TaTeI (R3m); DFT-r2SCAN; exfoliation energy 8.3 meV/Å²
hexagonal TbHCl₂ (P6₃/mmc); rev-vdW-DF2 (remark: 4f levels left out); exfoliation energy 13.3 meV/Å²; depth of a free layer's highest filled level below the vacuum's 7.53 eV; calculated excess of a free layer's least direct gap over its band gap 0.12 eV; calculated excess of a free layer's band gap over the crystal's 0.35 eV; step in the vacuum level across a free layer 0.00 eV
3R-tantalum carbosulfide; r²SCAN+rVV10; exfoliation energy 24.6 meV/Å²
3R-NbS2 (R3m); optB86b-vdW; exfoliation energy 27.5 meV/Å²
FeBrCl (P2221); r²SCAN+rVV10; exfoliation energy 12.3 meV/Å²; exfoliation energy without the dispersion term 2.8 meV/Å²
rhombohedral AlSbO₃ (R3̄); r²SCAN+D4; exfoliation energy 13.4 meV/Å²; depth of a free layer's highest filled level below the vacuum's 5.63 eV; net moment of a free layer 0 μB per nm²; calculated excess of a free layer's least direct gap over its band gap 0.45 eV; calculated excess of a free layer's band gap over the crystal's 1.24 eV
monoclinic CrIBr₂ (C2/m); r²SCAN+rVV10; exfoliation energy 13.6 meV/Å²
rhombohedral yttrium oxychloride; vdW-DF3-opt2; exfoliation energy 13.3 meV/Å²